DFT results

## wurtzite AlSb
r²SCAN+rVV10 with the gap of HSE06, with independent particles results
maximum principal index of refraction at λ = 1550 nm: 3.24